| Formula | Space group | Case | Theory | Remark | Result |
|---|---|---|---|---|---|
| rhombohedral InGaO3 | R-3 | Ga_i | HSE | further charges may be stable | (3+/2+) triple donor level above the valence band 3.27 eV; (3+/2+) triple donor level below the conduction band 0.15 eV; (2+/+) double donor level above the valence band 3.35 eV; (2+/+) double donor level below the conduction band 0.07 eV; (+/0) donor level above the valence band 3.40 eV; (+/0) donor level below the conduction band 0.02 eV |
| amorphous indium-gallium-zinc-oxygen (14.3 at.% In, 14.3 at.% Ga, 14.3 at.% Zn and 57.1 at.% O) | - | W-on-Ga substitution (WGa), site-to-site average | HSE | this method failed its lab check; a learned potential made the glass; only 1 of 6 sites gave a value | (+/0) donor level above the valence band 3.28 eV; (+/0) donor level below the conduction band -0.50 eV; (0/-) acceptor level above the valence band 3.91 eV; (0/-) acceptor level below the conduction band -1.13 eV |
| SrMgB2O5 | P21/c | La on Sr's site | r²SCAN with HSE06 band edges | - | (+/-) transition level above the valence band 5.38 eV; (+/-) transition level below the conduction band 1.25 eV |
| tetragonal AcSF | P4/nmm | Zr_Ac | r²SCAN with HSE06 band edges | further charges may be stable | (+/0) donor level above the valence band 2.35 eV; (+/0) donor level below the conduction band 0.56 eV |